compound & symmetry & theory & remark & result \\
\hline
AgAlGeTe4 & I-4 & HSE06 + spin-orbit coupling & - & intrinsic electrical conductivity divided by the relaxation time at 600 K 0.00046 ×10¹⁸ per Ω m s; intrinsic electrical conductivity divided by the relaxation time at 900 K 0.016 ×10¹⁸ per Ω m s \\
InMgY & P-62m & HSE06 + spin-orbit coupling & - & intrinsic σ/τ along the a axis at 300 K 37 ×10¹⁸ per Ω m s; intrinsic σ/τ along the a axis at 600 K 38 ×10¹⁸ per Ω m s; intrinsic σ/τ along the a axis at 900 K 40 ×10¹⁸ per Ω m s; undoped electrical conductivity over relaxation time along the c axis at 300 K 100 ×10¹⁸ per Ω m s; undoped electrical conductivity over relaxation time along the c axis at 600 K 100 ×10¹⁸ per Ω m s; undoped electrical conductivity over relaxation time along the c axis at 900 K 100 ×10¹⁸ per Ω m s \\
Se7Sn5 & C2/m & r²SCAN + spin-orbit coupling & The undoped crystal's own electrons and holes change the coefficient by 10 μV/K or more up to 10²⁰ per cm³ at 300 K, up to 10²¹ at 600 K and up to 10²¹ at 900 K, and the second set's often at heavier doping and lower temperature too. Those values, of which some even have their sign reversed, hang on the overlap, and on giving electrons and holes the same relaxation time. r2SCAN can close a real gap. HSE06 gives these bands no gap & ratio of electrical conductivity to relaxation time along the highest-conductivity axis at 300 K without doping 93 ×10¹⁸ per Ω m s; ratio of electrical conductivity to relaxation time along the highest-conductivity axis at 600 K without doping 110 ×10¹⁸ per Ω m s; ratio of electrical conductivity to relaxation time along the highest-conductivity axis at 900 K without doping 120 ×10¹⁸ per Ω m s \\
CaN2SrZn & I4mm & r²SCAN + spin-orbit coupling & The undoped crystal's own electrons and holes change the coefficient by 10 μV/K or more up to 10¹⁸ per cm³ at 900 K, and the second set's often at heavier doping and lower temperature too. Those values hang on the gap, and on giving electrons and holes the same relaxation time. r2SCAN usually makes a gap too narrow. HSE06 gives these bands a gap of 1.68 eV & intrinsic electrical conductivity divided by the relaxation time at 600 K 0.00018 ×10¹⁸ per Ω m s; intrinsic electrical conductivity divided by the relaxation time at 900 K 0.015 ×10¹⁸ per Ω m s \\
Bi2Sn2Te5 & P-3m1 & HSE06 + spin-orbit coupling & - & intrinsic σ/τ along the a axis at 300 K 2.6 ×10¹⁸ per Ω m s; intrinsic σ/τ along the a axis at 600 K 7.4 ×10¹⁸ per Ω m s; intrinsic σ/τ along the a axis at 900 K 12 ×10¹⁸ per Ω m s; undoped electrical conductivity over relaxation time along the c axis at 300 K 1.0 ×10¹⁸ per Ω m s; undoped electrical conductivity over relaxation time along the c axis at 600 K 2.9 ×10¹⁸ per Ω m s; undoped electrical conductivity over relaxation time along the c axis at 900 K 4.7 ×10¹⁸ per Ω m s \\
S3TeZr2 & C2/m & HSE06 + spin-orbit coupling & - & ratio of electrical conductivity to relaxation time along the highest-conductivity axis at 300 K without doping 0.0050 ×10¹⁸ per Ω m s; ratio of electrical conductivity to relaxation time along the highest-conductivity axis at 600 K without doping 0.61 ×10¹⁸ per Ω m s; ratio of electrical conductivity to relaxation time along the highest-conductivity axis at 900 K without doping 3.8 ×10¹⁸ per Ω m s; undoped electrical conductivity normalised by relaxation time τ (second principal axis, 300 K) 0.0027 ×10¹⁸ per Ω m s; undoped electrical conductivity normalised by relaxation time τ (second principal axis, 600 K) 0.29 ×10¹⁸ per Ω m s; undoped electrical conductivity normalised by relaxation time τ (second principal axis, 900 K) 1.5 ×10¹⁸ per Ω m s \\
Ag2HgS2Se2Sn & C2 & r²SCAN + spin-orbit coupling & The undoped crystal's own electrons and holes change the coefficient by 10 μV/K or more up to 10¹⁸ per cm³ at 300 K, up to 10¹⁹ at 600 K and up to 10²⁰ at 900 K, and the second set's often at heavier doping and lower temperature too. Those values, of which some even have their sign reversed, hang on the gap, and on giving electrons and holes the same relaxation time. r2SCAN usually makes a gap too narrow. HSE06 gives these bands a gap of 0.74 eV & intrinsic electrical conductivity divided by the relaxation time at 300 K 0.027 ×10¹⁸ per Ω m s; intrinsic electrical conductivity divided by the relaxation time at 600 K 0.51 ×10¹⁸ per Ω m s; intrinsic electrical conductivity divided by the relaxation time at 900 K 1.6 ×10¹⁸ per Ω m s \\
PtSSi & Pca21 & HSE06 + spin-orbit coupling & - & intrinsic electrical conductivity divided by the relaxation time at 900 K 0.00015 ×10¹⁸ per Ω m s \\
Te2W & P-6m2 & r²SCAN + spin-orbit coupling & The undoped crystal's own electrons and holes change the coefficient by 10 μV/K or more up to 10¹⁹ per cm³ at 900 K, and the second set's often at heavier doping and lower temperature too. Those values hang on the gap, and on giving electrons and holes the same relaxation time. r2SCAN usually makes a gap too narrow & intrinsic electrical conductivity divided by the relaxation time at 600 K 0.0052 ×10¹⁸ per Ω m s; intrinsic electrical conductivity divided by the relaxation time at 900 K 0.11 ×10¹⁸ per Ω m s \\
AgSeTl & Pnma & r²SCAN + spin-orbit coupling & The undoped crystal's own electrons and holes change the coefficient by 10 μV/K or more up to 10¹⁸ per cm³ at 600 K and up to 10¹⁹ at 900 K, and the second set's often at heavier doping and lower temperature too. Those values, of which some even have their sign reversed, hang on the gap, and on giving electrons and holes the same relaxation time. r2SCAN usually makes a gap too narrow. HSE06 gives these bands a gap of 0.99 eV & intrinsic σ/τ along the a axis at 600 K 0.0059 ×10¹⁸ per Ω m s; intrinsic σ/τ along the a axis at 900 K 0.13 ×10¹⁸ per Ω m s; undoped electrical conductivity over relaxation time along the b axis at 600 K 0.0074 ×10¹⁸ per Ω m s; undoped electrical conductivity over relaxation time along the b axis at 900 K 0.18 ×10¹⁸ per Ω m s; undoped electrical conductivity over relaxation time along the c axis at 600 K 0.0049 ×10¹⁸ per Ω m s; undoped electrical conductivity over relaxation time along the c axis at 900 K 0.12 ×10¹⁸ per Ω m s \\
AgS3Sn2Te & R-3m & HSE06 + spin-orbit coupling & - & intrinsic electrical conductivity divided by the relaxation time at 300 K 0.00021 ×10¹⁸ per Ω m s; intrinsic electrical conductivity divided by the relaxation time at 600 K 0.078 ×10¹⁸ per Ω m s; intrinsic electrical conductivity divided by the relaxation time at 900 K 0.70 ×10¹⁸ per Ω m s \\
BaVN2 & Cmce & r²SCAN + spin-orbit coupling & The undoped crystal's own electrons and holes change the coefficient by 10 μV/K or more up to 10¹⁸ per cm³ at 300 K, up to 10²⁰ at 600 K and up to 10²¹ at 900 K, and the second set's often at heavier doping and lower temperature too. Those values, of which some even have their sign reversed, hang on the gap, and on giving electrons and holes the same relaxation time. r2SCAN usually makes a gap too narrow & intrinsic electrical conductivity divided by the relaxation time at 300 K 0.0076 ×10¹⁸ per Ω m s; intrinsic electrical conductivity divided by the relaxation time at 600 K 0.43 ×10¹⁸ per Ω m s; intrinsic electrical conductivity divided by the relaxation time at 900 K 1.9 ×10¹⁸ per Ω m s \\
K2NiAs2 & Cmcm & r²SCAN + spin-orbit coupling & The undoped crystal's own electrons and holes change the coefficient by 10 μV/K or more up to 10¹⁸ per cm³ at 300 K, up to 10²⁰ at 600 K and up to 10²⁰ at 900 K, and the second set's often at heavier doping and lower temperature too. Those values, of which some even have their sign reversed, hang on the gap, and on giving electrons and holes the same relaxation time. r2SCAN usually makes a gap too narrow. HSE06 gives these bands a gap of 1.41 eV & intrinsic σ/τ along the a axis at 300 K 0.037 ×10¹⁸ per Ω m s; intrinsic σ/τ along the a axis at 600 K 1.9 ×10¹⁸ per Ω m s; intrinsic σ/τ along the a axis at 900 K 7.2 ×10¹⁸ per Ω m s; undoped electrical conductivity over relaxation time along the b axis at 300 K 0.00024 ×10¹⁸ per Ω m s; undoped electrical conductivity over relaxation time along the b axis at 600 K 0.022 ×10¹⁸ per Ω m s; undoped electrical conductivity over relaxation time along the b axis at 900 K 0.14 ×10¹⁸ per Ω m s \\
Sc2Se3 & R-3 & HSE06 + spin-orbit coupling & - & intrinsic σ/τ along the a axis at 900 K 0.00046 ×10¹⁸ per Ω m s; undoped electrical conductivity over relaxation time along the c axis at 900 K 0.00019 ×10¹⁸ per Ω m s \\
Ag2SeTe3Y2 & Cm & HSE06 + spin-orbit coupling & - & intrinsic electrical conductivity divided by the relaxation time at 600 K 2.6e-05 ×10¹⁸ per Ω m s; intrinsic electrical conductivity divided by the relaxation time at 900 K 0.0025 ×10¹⁸ per Ω m s \\
Cu2CdSiSe2S2 & C2 & r²SCAN + spin-orbit coupling & The undoped crystal's own electrons and holes change the coefficient by 10 μV/K or more up to 10¹⁸ per cm³ at 900 K, and the second set's often at heavier doping and lower temperature too. Those values hang on the gap, and on giving electrons and holes the same relaxation time. r2SCAN usually makes a gap too narrow. HSE06 gives these bands a gap of 1.85 eV & intrinsic electrical conductivity divided by the relaxation time at 600 K 0.00020 ×10¹⁸ per Ω m s; intrinsic electrical conductivity divided by the relaxation time at 900 K 0.013 ×10¹⁸ per Ω m s \\
AgAsO5Ti & C2/c & r²SCAN + spin-orbit coupling & The holes are so heavy that they may hop rather than move in bands, which the calculation assumes & ratio of electrical conductivity to relaxation time along the highest-conductivity axis at 900 K without doping 0.00045 ×10¹⁸ per Ω m s; undoped electrical conductivity normalised by relaxation time τ (second principal axis, 900 K) 0.00013 ×10¹⁸ per Ω m s; undoped σ/τ along the least conducting axis at 900 K 0.00010 ×10¹⁸ per Ω m s \\
AgBi2ClSe3 & P21/m & r²SCAN + spin-orbit coupling & The undoped crystal's own electrons and holes change the coefficient by 10 μV/K or more up to 10¹⁸ per cm³ at 600 K and up to 10¹⁹ at 900 K, and the second set's often at heavier doping and lower temperature too. Those values hang on the gap, and on giving electrons and holes the same relaxation time. r2SCAN usually makes a gap too narrow. HSE06 gives these bands a gap of 0.81 eV & intrinsic electrical conductivity divided by the relaxation time at 300 K 0.00012 ×10¹⁸ per Ω m s; intrinsic electrical conductivity divided by the relaxation time at 600 K 0.059 ×10¹⁸ per Ω m s; intrinsic electrical conductivity divided by the relaxation time at 900 K 0.60 ×10¹⁸ per Ω m s \\
GeNiZr half-Heusler & - & r²SCAN + spin-orbit coupling & The undoped crystal's own electrons and holes change the coefficient by 10 μV/K or more up to 10¹⁸ per cm³ at 600 K and up to 10¹⁹ at 900 K, and the second set's often at heavier doping and lower temperature too. Those values, of which some even have their sign reversed, hang on the gap, and on giving electrons and holes the same relaxation time. HSE06 gives these bands a gap of 0.82 eV & intrinsic electrical conductivity divided by the relaxation time at 600 K 0.0075 ×10¹⁸ per Ω m s; intrinsic electrical conductivity divided by the relaxation time at 900 K 0.18 ×10¹⁸ per Ω m s \\
AgNbS3 & Cmcm & r²SCAN + spin-orbit coupling & The undoped crystal's own electrons and holes change the coefficient by 10 μV/K or more up to 10¹⁹ per cm³ at 300 K, up to 10²⁰ at 600 K and up to 10²⁰ at 900 K, and the second set's often at heavier doping and lower temperature too. Those values hang on the overlap, and on giving electrons and holes the same relaxation time. r2SCAN can close a real gap. HSE06 gives these bands a gap of 0.29 eV & undoped electrical conductivity over relaxation time along the c axis at 300 K 6.3 ×10¹⁸ per Ω m s; undoped electrical conductivity over relaxation time along the c axis at 600 K 9.8 ×10¹⁸ per Ω m s; undoped electrical conductivity over relaxation time along the c axis at 900 K 14 ×10¹⁸ per Ω m s \\
BiInO2 & P63/mmc & r²SCAN + spin-orbit coupling & The undoped crystal's own electrons and holes change the coefficient by 10 μV/K or more up to 10²¹ per cm³ at 300 K, up to 10²¹ at 600 K and up to 10²¹ at 900 K, and the second set's often at heavier doping and lower temperature too. Those values, of which some even have their sign reversed, hang on the overlap, and on giving electrons and holes the same relaxation time. r2SCAN can close a real gap & intrinsic electrical conductivity divided by the relaxation time at 300 K 650 ×10¹⁸ per Ω m s; intrinsic electrical conductivity divided by the relaxation time at 600 K 640 ×10¹⁸ per Ω m s; intrinsic electrical conductivity divided by the relaxation time at 900 K 640 ×10¹⁸ per Ω m s \\
Hg3MgTe4 & I-42m & HSE06 + spin-orbit coupling & - & intrinsic electrical conductivity divided by the relaxation time at 300 K 3.7e-05 ×10¹⁸ per Ω m s; intrinsic electrical conductivity divided by the relaxation time at 600 K 0.017 ×10¹⁸ per Ω m s; intrinsic electrical conductivity divided by the relaxation time at 900 K 0.17 ×10¹⁸ per Ω m s \\
defect chalcopyrite CdGa2Te4 & - & HSE06 + spin-orbit coupling & - & intrinsic σ/τ along the a axis at 900 K 0.00014 ×10¹⁸ per Ω m s; undoped electrical conductivity over relaxation time along the c axis at 900 K 0.00012 ×10¹⁸ per Ω m s \\
CaLa2N6Ta2 & I4/mmm & r²SCAN + spin-orbit coupling & The undoped crystal's own electrons and holes change the coefficient by 10 μV/K or more up to 10¹⁸ per cm³ at 300 K, up to 10¹⁹ at 600 K and up to 10²⁰ at 900 K, and the second set's often at heavier doping and lower temperature too. Those values, of which some even have their sign reversed, hang on the gap, and on giving electrons and holes the same relaxation time. r2SCAN usually makes a gap too narrow. HSE06 gives these bands a gap of 0.78 eV & intrinsic σ/τ along the a axis at 300 K 0.023 ×10¹⁸ per Ω m s; intrinsic σ/τ along the a axis at 600 K 0.79 ×10¹⁸ per Ω m s; intrinsic σ/τ along the a axis at 900 K 3.1 ×10¹⁸ per Ω m s; undoped electrical conductivity over relaxation time along the c axis at 300 K 4.1e-05 ×10¹⁸ per Ω m s; undoped electrical conductivity over relaxation time along the c axis at 600 K 0.00097 ×10¹⁸ per Ω m s; undoped electrical conductivity over relaxation time along the c axis at 900 K 0.010 ×10¹⁸ per Ω m s \\
Ge3S4Sn & Pm & r²SCAN + spin-orbit coupling & The undoped crystal's own electrons and holes change the coefficient by 10 μV/K or more up to 10¹⁸ per cm³ at 900 K, and the second set's often at heavier doping and lower temperature too. Those values hang on the gap, and on giving electrons and holes the same relaxation time. r2SCAN usually makes a gap too narrow. HSE06 gives these bands a gap of 1.45 eV & intrinsic electrical conductivity divided by the relaxation time at 600 K 7.2e-05 ×10¹⁸ per Ω m s; intrinsic electrical conductivity divided by the relaxation time at 900 K 0.0073 ×10¹⁸ per Ω m s \\
Ba2CdO6U & Fm-3m & r²SCAN + spin-orbit coupling & - & intrinsic electrical conductivity divided by the relaxation time at 900 K 0.00088 ×10¹⁸ per Ω m s \\
CdMg4Te5 & P3m1 & r²SCAN + spin-orbit coupling & - & intrinsic electrical conductivity divided by the relaxation time at 900 K 1.6e-05 ×10¹⁸ per Ω m s \\
Bi2Se2S & Immm & HSE06 + spin-orbit coupling & - & intrinsic σ/τ along the a axis at 300 K 0.049 ×10¹⁸ per Ω m s; intrinsic σ/τ along the a axis at 600 K 0.51 ×10¹⁸ per Ω m s; intrinsic σ/τ along the a axis at 900 K 1.8 ×10¹⁸ per Ω m s; undoped electrical conductivity over relaxation time along the b axis at 300 K 0.50 ×10¹⁸ per Ω m s; undoped electrical conductivity over relaxation time along the b axis at 600 K 4.2 ×10¹⁸ per Ω m s; undoped electrical conductivity over relaxation time along the b axis at 900 K 12 ×10¹⁸ per Ω m s \\
CsCu3O2 & P-3m1 & r²SCAN + spin-orbit coupling & - & intrinsic electrical conductivity divided by the relaxation time at 900 K 0.00030 ×10¹⁸ per Ω m s \\
Ba2Te3 & P-1 & r²SCAN + spin-orbit coupling & The undoped crystal's own electrons and holes change the coefficient by 10 μV/K or more up to 10¹⁸ per cm³ at 900 K, and the second set's often at heavier doping and lower temperature too. Those values hang on the gap, and on giving electrons and holes the same relaxation time. r2SCAN usually makes a gap too narrow. HSE06 gives these bands a gap of 1.41 eV & intrinsic electrical conductivity divided by the relaxation time at 600 K 0.00068 ×10¹⁸ per Ω m s; intrinsic electrical conductivity divided by the relaxation time at 900 K 0.037 ×10¹⁸ per Ω m s \\
AsNSr2Zn & P21/m & r²SCAN + spin-orbit coupling & The undoped crystal's own electrons and holes change the coefficient by 10 μV/K or more up to 10¹⁸ per cm³ at 900 K, and the second set's often at heavier doping and lower temperature too. Those values hang on the gap, and on giving electrons and holes the same relaxation time. r2SCAN usually makes a gap too narrow & intrinsic electrical conductivity divided by the relaxation time at 600 K 0.00031 ×10¹⁸ per Ω m s; intrinsic electrical conductivity divided by the relaxation time at 900 K 0.018 ×10¹⁸ per Ω m s \\
Ba2WS5 & I4mm & HSE06 + spin-orbit coupling & - & intrinsic electrical conductivity divided by the relaxation time at 600 K 4.1e-05 ×10¹⁸ per Ω m s; intrinsic electrical conductivity divided by the relaxation time at 900 K 0.0037 ×10¹⁸ per Ω m s \\